Compound, Space group, Functional, Result
Co1 Ni1 Te3, Imma, r2SCAN+rVV10, unit-cell volume 1753 Å³; number of atoms in the cell 80; volume per atom 21.91 Å³
As2 Ga1 In2 P1, Pm, PBEsol, unit-cell volume 303.9 Å³; number of atoms in the cell 12; volume per atom 25.32 Å³
Zn2STe, R3m, WC, unit-cell volume (hexagonal axes) 289.7 Å³; number of atoms in the cell 12
Ag1 Au1 Zn8, P2/m, SevenNet-l3i5 (machine-learned potential), unit-cell volume (10 atoms) 158.6 Å³
Ag2 Co1 Cu1, P2/m, PBEsol, unit-cell volume (Z = 1) 55.80 Å³
In1 K1 Te2, I4/mcm, PBE, unit-cell volume 579.2 Å³; number of atoms in the cell 16
Ge3 Pb2 Si1, P3m1, PBEsol, unit-cell volume 167.5 Å³; number of formula units Z 1
Cd4 Mg2 Se1 Te5, Cm, LDA, unit-cell volume (Z = 2) 772.5 Å³
Ni3Sn4, C2/m, PBEsol, unit-cell volume (Z = 2) 244.6 Å³
Bi1 In1 Ni4, P-6m2, MACE-MPA-0 (machine-learned potential), unit-cell volume (Z = 1) 89.50 Å³
SbCl5, P63/mmc, rev-vdW-DF2, unit-cell volume 376.2 Å³; number of atoms in the cell 12
Cl6 Rb2 Se1, Fm-3m, PET-MAD-S 1.6 (machine-learned potential), unit-cell volume (Z = 4) 1024 Å³
D022 TaAl3, I4/mmm, SevenNet-0 (machine-learned potential), unit-cell volume 127.9 Å³; number of formula units Z 2
Cd1 O2 S2 Sr2 Zn1, P3m1, rVV10, unit-cell volume 166.7 Å³; number of atoms in the cell 8
Sc2InAl2N5, C2/m, SevenNet-l3i5 (machine-learned potential), unit-cell volume 214.0 Å³; number of formula units Z 2; volume per atom 10.70 Å³
B2 Ir3 Th1, P6/mmm, PBEsol, unit-cell volume (6 atoms) 82.08 Å³